{"formula": "KNb4O5F", "sg": "P4/mmm", "xc": "r2SCAN", "plasma frequency [eV]": 2.59, "Fermi-surface rms average of vF [×10⁵ m/s]": 4.34, "ρλ [×10⁻¹⁶ Ω m²]": 34.6, "minimum unscreened plasma frequency [eV]": 0.91, "maximum plasma frequency [eV]": 3.11, "resistivity–mean free path product along the best axis [×10⁻¹⁶ Ω m²]": 24.6}
{"formula": "orthorhombic GdTaON2", "sg": "No. 33", "case": "(001) face", "xc": "r2SCAN", "surface energy σ [J/m^2]": 1.60}
{"formula": "rock-salt BaO", "sg": "No. 225", "xc": "SCAN", "isotropic shear modulus [GPa]": 37.9, "isotropic Young's modulus [GPa]": 97.6, "ν_iso": 0.288, "C11 [GPa]": 133, "C12 [GPa]": 48.5, "C13 [GPa]": 48.5, "experimental value": "shear modulus = 36.7 GPa (rock salt, 280 K, adiabatic, Hill average of single-crystal constants, ultrasonic pulse), Poisson's ratio = 0.297 (rock salt, 298 K, adiabatic, Hill average of single-crystal constants, ultrasonic pulse), C11 = 126 GPa, C12 = 50 GPa"}
{"formula": "rhombohedral GaAlO3 (gallium aluminum oxide)", "sg": "No. 155", "case": "at 600 kelvin", "xc": "r2SCAN", "lattice thermal conductivity κL [W m-1 K-1]": 6.8, "phonon thermal conductivity of the isotopically pure crystal [W m-1 K-1]": 6.8, "lattice thermal conductivity including grain-boundary scattering (100 nm grains) [W m-1 K-1]": 5.1, "phonon thermal diffusivity [mm²/s]": 1.7, "isochoric heat capacity Cv [MJ/(m³ K)]": 4.11, "specific-heat-weighted anharmonic phonon linewidth in percent of frequency": 3.0}
{"formula": "monoclinic intermetallic La8Zn2In", "sg": "No. 12", "xc": "r2SCAN", "hyperbolic bandwidth [eV]": 0.00, "average interband dielectric loss factor ε″ over the 800–2500 nm band": 55}
{"formula": "tetragonal KSn2Cl5 (potassium tin chloride)", "sg": "No. 140", "xc": "r²SCAN+rVV10 shifted to the HSE06 gap", "refractive index for 589 nm light polarised normal to the c axis": 2.19, "refractive index along the c axis at 589 nm": 2.09}
{"formula": "tetragonal intermetallic Mg4ZnGa3", "sg": "No. 123", "xc": "r2SCAN", "volume-normalised absorption cross-section of a small spherical particle in water over 400–700 nm [μm²/μm³]": 11, "volume-normalised absorption cross-section of a small spherical particle in water over 700–1350 nm [μm²/μm³]": 0.58}
{"formula": "trigonal intermetallic Ca2Ag3", "sg": "No. 164", "xc": "r²SCAN+SOC", "ΔHf [eV per atom]": -0.13}